crystal & space group & case & functional & result \\
\hline
Y2ScZn6Al6 & Fmmm & +2.4% uniaxial strain along [001], other dimensions held & HISS & D(E) averaged from about 0.4 eV below to about 0.4 eV above E$_F$ 0.218 states/eV per atom; elastic strain energy 5.433 meV per atom; uniaxial stress (tension positive) 3.795 GPa \\
Ca$_2$ReNi$_2$ & C2/m & - & r2SCAN & D(E) averaged from about 0.4 eV below to about 0.4 eV above E$_F$ 0.814 states/eV per atom; polycrystalline shear modulus in the Voigt-Reuss-Hill approximation 40.68 GPa; Young's modulus (Voigt–Reuss–Hill average) 104.9 GPa; maximum zone-centre vibrational frequency of the computational cell 255.4 cm^-1; Hill-averaged Poisson ratio 0.289; polycrystalline P-wave velocity 4.517 km s⁻¹ \\
ordered W$_{0.75}$Mo$_{0.25}$N & Pmn2$_1$ & - & MS-B86bl & D(E) averaged from about 0.4 eV below to about 0.4 eV above E$_F$ 0.520 states/eV per atom \\
LaOsAl$_4$ & Pmma & +2.4% biaxial strain in the (010) plane & WC & D(E) averaged from about 0.4 eV below to about 0.4 eV above E$_F$ 0.418 states/eV per atom \\